With HSE06, we obtain for MnPtTiO6 (P-31c) a largest sphere-integrated Mn moment magnitude of 2.64 Bohr magnetons.